- PuRb2Cl5 (space group Pnma, no. 62): r2SCAN+rVV10 G 12 GPa, E 31 GPa